DFT results

* HfCr2Al4 (I4/mmm): DFT-r2SCAN asymptotic Curie temperature -1870 K
* Cu4BrCl5 (Pmmn): r2SCAN+U asymptotic Curie temperature 65 K
* NaMn6(P3O10)(P2O7)2 (P21/m): r2SCAN+U asymptotic Curie temperature -4.1 K
* eldfellite (NaFe(SO4)2): r2SCAN+U asymptotic Curie temperature -49 K